Calculated properties

We ran r²SCAN+rVV10 on Nb2MoTe4 (P-3, #147) and found that its net moment is 0.00 μB/formula unit.

We ran r²SCAN+rVV10 on CaTeO4 (Pbcn, #60) and found that its magnetic moment is 0.00 μB per formula unit.